At the r2SCAN level, Ag2AsPSr2 (space group P-6m2, No. 187) (pressure: 2 GPa) (remark: without LO-TO splitting) shows a highest optical phonon frequency at Γ of 231 cm-1. At the r2SCAN level, ZrCuIn2 (space group P4/mmm) (on the lattice of ZrAgIn2) (remark: without LO-TO splitting) shows a highest optical phonon frequency at Γ of 195 cm-1. At the r2SCAN level, RhSiTi (space group Pnma, No. 62) (remark: without LO-TO splitting) shows a highest optical phonon frequency at Γ of 417 cm-1. At the PET-OMat-S (machine-learned potential) level, NiSi3TaZr (space group Amm2, No. 38) (remark: without LO-TO splitting) shows a highest optical phonon frequency at Γ of 374 cm-1.